DFT results

r2SCAN+rVV10 with HSE06 band edges gives orthorhombic RuSb2(010) on a trigonal Ag2BaS2(10-11) substrate a valence band lineup (RuSb2 measured from Ag2BaS2) of 0.454 eV and a conduction band lineup (RuSb2 measured from Ag2BaS2) of -1.01 eV.
MS0 gives Hf4MgN2O (space group P-6m2, no. 187) a theoretical electronic band gap of 0.00 eV.
r2SCAN with HSE06 band edges predicts that the point defect V_Ni in SrNiF6 (space group R-3m, no. 166) (remark: further charges may be stable) has an E_ZPL (hole capture, initial charge -2) of 2.90 eV, a relaxation energy for hole capture in charge state -2 of 0.69 eV, an avg. phonon energy (h⁺ capture at q = -2) of 34 meV, a lower bound on the HR factor for hole capture at charge -2 of 20.3, a classical barrier for nonradiative hole capture in charge state -2 of 1.76 eV and a PL peak position for radiative hole capture by the -2 charge state of 2.21 eV.
r2SCAN+rVV10 shifted to the HSE06 gap predicts that CsAgCdCl4 (space group P2_1/m, no. 11) has a RI (long-wavelength limit) of 1.76, a high-frequency relative permittivity of 3.08, a real part of the complex refractive index at 589 nm of 1.79, an optical anisotropy Δn in the long-wavelength limit of 0.039, a birefringence at 589 nm of 0.040 and an Abbe no. of 37.
r2SCAN with HSE06 band edges gives the point defect W_Sb in double perovskite Sr2YSbO6 (remark: further charges may be stable) an E_ZPL (hole capture, initial charge 0) of 4.20 eV, a relaxation energy for hole capture in charge state 0 of 1.01 eV, an avg. phonon energy (h⁺ capture at q = 0) of 85 meV, a lower bound on the HR factor for hole capture at charge 0 of 11.9, a classical barrier for nonradiative hole capture in charge state 0 of 2.52 eV and a PL peak position for radiative hole capture by the 0 charge state of 3.19 eV.
PBEsol+SOC gives SrLaPt2Zn2 (space group P-3m1, no. 164) (remark: doubtful) an average DOS within approximately ±0.2 eV of the Fermi level of 0.555 states/eV per atom.
r²SCAN predicts that Gd2MoO3(SeO3)3 (space group P-1, no. 2) has an elastic stiffness constant C44 of 18.3 GPa, an elastic stiffness constant C55 of 30.1 GPa, an elastic stiffness constant C66 of 47.1 GPa, an elastic stiffness constant C14 of 0.9 GPa, an elastic stiffness constant C15 of 7.7 GPa and an elastic stiffness constant C16 of -13.4 GPa.
GGA-PBEsol predicts that Nb10FeRe (space group I4/mmm, no. 139) has a polycrystalline transverse sound velocity of 2.387 km s⁻¹ and a Debye temperature (elastic) of 313.8 K.
revM06 gives ReSTe (space group F-43m, no. 216) (under biaxial strain of +3% in the (111) plane, other dimensions fixed) (remark: doubtful: the step to a band edge, which was taken from another method's bands, may not hold here) a theoretical Eg^dir of 2.131 eV.
r²SCAN gives MgIn3Sn3 (space group R-3) a g(EF) of 0.48 per eV per atom.
GGA-PBEsol predicts that Co substituting for Pd in B2 MnPd (space group Pm-3m) (1 in 16) has an average DOS within approximately ±0.4 eV of the Fermi level of 0.642 states/eV per atom, a total spin moment ms of the cell of 0.001 μB and a maximum site-projected spin moment of 3.823 μB.
HSE gives Ba5Sb3F(112) (space group I4/mcm, no. 140) (a half-occupied layer of Ba2F2 termination above Ba, from the bulk band edges) an E_vac − E_VBM of 2.39 eV.
r²SCAN gives CaCu3Rh4O12 (space group Im-3) (remark: has imaginary modes; without LO-TO splitting) an ω_max(Γ) of 680 cm^-1.
r²SCAN gives SrIr2B2 (space group Fddd, no. 70) a pressure derivative of the highest mode frequency of 7.4 cm-1/GPa, a Grueneisen coefficient of the highest-lying vibrational mode of 1.66, a minimum phonon Gruneisen parameter with a low-frequency cutoff of 50 cm-1 of 0.58 and a bulk modulus (K) of 177 GPa.
HSE06+D3 predicts that C4OS5 (space group Pc, no. 7) (at 2 gigapascals) has a theoretical electronic band gap of 2.20 eV.
r2SCAN+rVV10 predicts that C3H7ClFN (space group P2_1/c, no. 14) has an E above hull of 226 meV/atom, an atomisation energy per atom of 3.98 eV/atom and a theoretical density of 1.61 g/cm³.
r2SCAN with HSE06 band edges predicts that F on Se's site in Cu2GaAlSe4 (space group I-42m) has a trap level Et − Ev (+/0) of 0.84 eV, a trap depth Ec − Et (+/0) of 0.52 eV, a trap level Et − Ev (0/-) of 0.97 eV and a trap depth Ec − Et (0/-) of 0.40 eV.
OFR2 predicts that Ti3MoN2(100) (space group C2/m, no. 12) (8.5 Å thick) has an average DOS within approximately ±0.2 eV of the Fermi level of 0.647 states/eV per atom.
GLLB-SC gives BaSrTe2 (space group P4/mmm) (at 3 GPa) a theoretical Eg^dir of 2.970 eV.
GGA-PBEsol predicts that BeCdHgTe3 (space group Cm) has a ΔHf of -0.26 eV/atom.
r2SCAN with HSE06 band edges predicts that the point defect H_i in potassium germanyl phosphate (KGeO(PO4)) (space group Pna2_1, no. 33) (at the defect's most favorable μ limit) has a formation energy in the +1 charge state with the Fermi level at the valence band maximum of -2.33 eV and a formation energy in the -1 charge state with the Fermi level at the valence band maximum of 6.56 eV.
DFT-LDA gives C substituting for N in CaSnN2 (space group I-42d) (1 in 16) a substitutional energy of 4.20 eV.
r2SCAN with HSE06 band edges predicts that the point defect V_Bi in Ba2Bi2O5 (space group P2_1/c, no. 14) (at the defect's most favorable μ limit) has a formation energy in the +3 charge state with the Fermi level at the valence band maximum of 1.37 eV, a formation energy in the +2 charge state with the Fermi level at the valence band maximum of 1.63 eV, a formation energy in the +1 charge state with the Fermi level at the valence band maximum of 2.17 eV, a formation energy in the 0 charge state with the Fermi level at the valence band maximum of 2.79 eV, a formation energy in the -1 charge state with the Fermi level at the valence band maximum of 3.87 eV and a formation energy in the -2 charge state with the Fermi level at the valence band maximum of 4.98 eV.
GGA-PBEsol gives Co5PdAl6 (space group Cmmm, no. 65) (+1% uniaxial deformation along [010]) a net spin moment of 0.10 μB/atom.